Computed values

I-42d AgInTe<sub>2</sub>(001)/P-4m2 HgCdTe<sub>2</sub>(001) [zincblende (100)] by r2SCAN+rVV10 (remark: not checked against measurements) → barrier height for holes going from AgInTe<sub>2</sub> to HgCdTe<sub>2</sub> 0.21 eV, barrier height for electrons going from HgCdTe<sub>2</sub> to AgInTe<sub>2</sub> 0.55 eV
Fm-3m Xe(100)/P6<sub>3</sub>mc CdSe(10-10), fit 3 by r2SCAN+rVV10 with HSE06 band edges → barrier height for holes going from Xe to CdSe -1.99 eV, barrier height for electrons going from CdSe to Xe 3.52 eV
C2/c LaNbO<sub>4</sub>(010)/Cmcm Ta<sub>3</sub>N<sub>5</sub>(110) by r2SCAN+rVV10 with HSE06 band edges → barrier height for holes going from LaNbO<sub>4</sub> to Ta<sub>3</sub>N<sub>5</sub> -2.58 eV, barrier height for electrons going from Ta<sub>3</sub>N<sub>5</sub> to LaNbO<sub>4</sub> 0.448 eV
I-42d ZnGeAs2(110) on P-4m2 Ga2AsP(112) [zincblende (110)], fit 2 by r2SCAN+rVV10 (remark: not checked against measurements) → barrier height for holes going from ZnGeAs<sub>2</sub> to Ga<sub>2</sub>AsP 0.28 eV, barrier height for electrons going from Ga<sub>2</sub>AsP to ZnGeAs<sub>2</sub> -0.52 eV
P63cm YInO3(11-20) on Pnma SrGd2O4(100) by r2SCAN+rVV10 with HSE06 band edges (remark: 4f levels left out) → barrier height for holes going from YInO<sub>3</sub> to SrGd<sub>2</sub>O<sub>4</sub> -0.88 eV, barrier height for electrons going from SrGd<sub>2</sub>O<sub>4</sub> to YInO<sub>3</sub> -2.40 eV
F-43m GaAs(110)/P-4m2 InGaAs<sub>2</sub>(100) [zincblende (110)], fit 3 by r2SCAN+rVV10 (remark: this method missed its lab check) → barrier height for holes going from GaAs to InGaAs<sub>2</sub> -0.10 eV, barrier height for electrons going from InGaAs<sub>2</sub> to GaAs 0.59 eV
P42/mnm SnO2(101) on Pbam Ca2SnO4(010), fit 3 by r2SCAN+rVV10 with HSE06 band edges → barrier height for holes going from SnO<sub>2</sub> to Ca<sub>2</sub>SnO<sub>4</sub> -0.187 eV, barrier height for electrons going from Ca<sub>2</sub>SnO<sub>4</sub> to SnO<sub>2</sub> -1.81 eV
F-43m CdS(110) on Pm-3m BaSnO3(110) by r2SCAN+rVV10 with HSE06 band edges → barrier height for holes going from CdS to BaSnO<sub>3</sub> 1.30 eV, barrier height for electrons going from BaSnO<sub>3</sub> to CdS 0.825 eV
R-3m KLaO<sub>2</sub>(0001)/P6<sub>3</sub>/m Si<sub>3</sub>N<sub>4</sub>(0001) by r2SCAN+rVV10 with HSE06 band edges → barrier height for holes going from KLaO<sub>2</sub> to Si<sub>3</sub>N<sub>4</sub> -0.97 eV, barrier height for electrons going from Si<sub>3</sub>N<sub>4</sub> to KLaO<sub>2</sub> -1.63 eV
I4/mmm Bi2O2Te(101) on Cmcm CaSO4(100) by r2SCAN+rVV10 with HSE06 band edges → barrier height for holes going from Bi<sub>2</sub>O<sub>2</sub>Te to CaSO<sub>4</sub> 4.46 eV, barrier height for electrons going from CaSO<sub>4</sub> to Bi<sub>2</sub>O<sub>2</sub>Te -3.56 eV
F-43m GaSb(100)/F-43m CdSe(100), fit 3 by r2SCAN+rVV10 with dielectric-dependent hybrid r2SCAN band edges → barrier height for holes going from GaSb to CdSe 1.35 eV
P6<sub>3</sub>mc MgTe(11-20)/P-31m PbSb<sub>2</sub>O<sub>6</sub>(10-12) by r2SCAN+rVV10 with HSE06 band edges → barrier height for holes going from MgTe to PbSb<sub>2</sub>O<sub>6</sub> 1.64 eV, barrier height for electrons going from PbSb<sub>2</sub>O<sub>6</sub> to MgTe 1.54 eV